DFT results

hybrid DFT (HSE06) gives CrGa2 (P6/mmm, no. 191) a conventional cell volume of 49.79 Å³ and a number of atoms in the cell of 3. PET-MAD-S 1.6 (machine-learned potential) predicts that Sc4CSe2S (Cmmm) has a unit cell volume of 288.7 Å³ and a number of formula units Z of 2.